1. trigonal TiMoTe3F (P3m1, #156): r2SCAN+rVV10 me* in the ab plane 0.96 m_0
2. cubic MgScPdSn (F-43m, #216): PET-OMAD-S (machine-learned potential) Voigt–Reuss–Hill shear modulus 22.07 GPa, Hill-averaged Young's modulus 60.86 GPa, elastic stiffness coefficient c11 93.80 GPa, elastic stiffness coefficient c12 78.47 GPa, elastic stiffness coefficient c44 43.24 GPa, polycrystalline Poisson's ratio ν (Hill average) 0.379
3. monoclinic C10H10N12O2Zn (P21/c, #14): r2SCAN+rVV10 energy offset between the first and second valence bands 0.00 eV
4. orthorhombic Ce2NiPdGe4 (Amm2, #38): DFT (r2SCAN) atomic volume 19.6 A^3/atom
5. RbVO(PO4) (P212121), at 600 K: r2SCAN+U wavenumber below which modes carry 50% of the heat in a polycrystal with 100 nm grains 43 cm^-1
6. rhombohedral Sc4PdInAl2 (R-3m, #166): DFT (r2SCAN) per-atom electron population of the occupied In(5p) states 2.4, barycentre of the filled part of the In 5p band referenced to the Fermi energy -2.96 eV, per-atom electron population of the occupied Al(3p) states 2.5, barycentre of the filled part of the Al 3p band referenced to the Fermi energy -2.46 eV
7. LaThN2I (P21/m): r2SCAN+rVV10 absolute value of eQV_zz/h at the thorium nucleus 3394 MHz, max. NQR freq. (Th) 1017 MHz, electric field gradient (EFG) Vzz at iodine nuclei 6.17 ×10²¹ V/m², electric field gradient asymmetry η at the iodine nucleus 0.60, absolute value of eQV_zz/h at the iodine nucleus 103 MHz, max. NQR freq. (I) 29.0 MHz
8. CsCl-type LaAg(110) surface, 15.9 Å thick film: DFT (r2SCAN) surface energy γ 0.80 J m⁻²
9. beta-WP2: HSE06 with spin–orbit coupling undoped electrical conductivity over relaxation time along the a axis at 300 K 100 ×10¹⁸ per Ω m s, undoped electrical conductivity over relaxation time along the a axis at 600 K 100 ×10¹⁸ per Ω m s, undoped electrical conductivity over relaxation time along the a axis at 900 K 110 ×10¹⁸ per Ω m s, σbb/τ at zero doping and T = 300 K 66 ×10¹⁸ per Ω m s, σbb/τ at zero doping and T = 600 K 66 ×10¹⁸ per Ω m s, σbb/τ at zero doping and T = 900 K 69 ×10¹⁸ per Ω m s
10. rhombohedral LaIn4SnS8 (R3m, #160): r2SCAN+rVV10 electric field gradient (EFG) Vzz at lanthanum nuclei -12.8 ×10²¹ V/m², electric field gradient asymmetry η at the lanthanum nucleus 0.00, absolute value of eQV_zz/h at the lanthanum nucleus 63.7 MHz, max. NQR freq. (La) 13.7 MHz, electric field gradient (EFG) Vzz at tin nuclei -5.28 ×10²¹ V/m², electric field gradient asymmetry η at the tin nucleus 0.00
11. ε-TaN (P-62m, #189), (0001) biaxial strain, ε = +1.6%: DFT (PBEsol) calculated energy band gap 0.00 eV; vs experiment: unstrained TaN (ε, hexagonal, P-62m): band gap = 0 eV (a metal, no gap)
12. ErTaO4 (P2/c), at 300 K: DFT (r2SCAN) κL along a in a single 100 nm grain 5.0 W/m-K, lattice contribution to the thermal conductivity along b within one grain of size 100 nm 3.4 W/m-K, single-grain lattice thermal conductivity κl (c axis, 100 nm grain) 5.2 W/m-K
13. KRbLaYTe3S (Pm): hybrid DFT (HSE06) B0 29 GPa
14. cubic ordered Ga0.875Al0.125As (F-43m, #216): r2SCAN with spin–orbit coupling S_undoped(600 K) -571 uV/K, S_undoped(900 K) -360 uV/K
15. tetragonal YbRh2Ge2(101) surface (I4/mmm, #139), outermost layer half a layer of Yb, subsurface Rh: DFT (r2SCAN) surface energy γ 1.65 J m⁻²
16. KSbF4 (Pmmn): DFT (r2SCAN) electron DOS mass mde 5.5 m_0, effective density of states at the conduction band edge at 300 K 3.2e+20 cm^-3, energy difference between the first and second conduction bands 0.00 eV, mh* 5.4 m_0, density of states effective mass of holes 6.4 m_0, Nv at 300 K 4.1e+20 cm^-3
17. monoclinic Ge(SO3)2 (P21/c, #14): DFT (r2SCAN) (remark: without LO-TO splitting) top zone-centre optical mode 1003 cm^-1
18. EuMnNH2 (P4/mmm): DFT (r2SCAN) 450 nm reflectance 36 %, 550 nm reflectance 40 %, 633 nm reflectance 36 %, 650 nm reflectance 36 %
19. orthorhombic BaAg2(011) deposited on cubic ScPd3(111): r2SCAN+rVV10 interface separation energy 2.00 J m⁻², shortest interatomic distance across the interface 2.65 angstrom, contact potential Vc -2.17 eV
20. tetragonal Ag2InAlTe4 (I-4, #82), nickel at the indium position: r2SCAN+rVV10 with HSE06 band edges zero-phonon line for electron capture in charge state 0 0.99 eV, Franck-Condon shift dFC for capture of an electron by a center of charge 0 0.15 eV, average phonon energy ⟨ħω⟩ for electron trapping at a defect of charge 0 18 meV, lower bound on the Huang–Rhys factor S for electron capture in charge state 0 8.6, classical barrier for nonradiative electron capture in the 0 charge state 1.15 eV, peak photon energy emitted if electron capture by the 0 charge state is radiative 0.84 eV
21. triclinic KCuUS4 (P-1, #2): DFT (r2SCAN) hole effective mass at 10° from the normal to the ab plane 4.1 m_0, m* of holes at 14° from the a-axis 9.0 m_0, hole effective mass at 16° from the normal to the ac plane 32 m_0
22. TaVPt2Al2 (P-4m2): DFT (r2SCAN) calculated energy band gap 0.24 eV
23. Ba6SrCa2Zn3 (Cmm2): PET-OMAD-S (machine-learned potential) transverse acoustic velocity vT in polycrystalline form 1.579 km/s, Debye characteristic temperature from elastic data 151.2 K
24. rhombohedral CdAlSbS (R3m, #160), sulfur antisite on the antimony site: DD-RSH-CAM (+1/0) donor level above the valence band 1.23 eV, (+1/0) donor level below the conduction band 0.02 eV